TiVS2 (P312)
functional: LDA
remark: doubtful: it includes the strain energy of another functional's geometry
ΔE relative to the P-31m configuration: -4.758 meV/atom